Calculated properties

DFT-r2SCAN gives MgFe6Ge6 (20-21) (P6/mmm) a surface energy of 1.37 J/m2.

DFT-r2SCAN predicts that double perovskite BaYCo2O5 (012) (Pmma) (top layer half a plane of O, then 2 O, 2 O, Co, Ba2Y2Co2, Co, 2 O, 2 O, 2 O and 2 O) has a surface energy of 0.90 J/m2.

MACE-MPA-0 (machine-learned potential) gives MnIr3 (11-20) (P-6m2) (6.7 Å film) a surface energy of 2.64 J/m2.

DFT-r2SCAN predicts that Mg3In28CrN32 (01-11) (P3m1) (no spin) has a surface energy of 1.65 J/m2.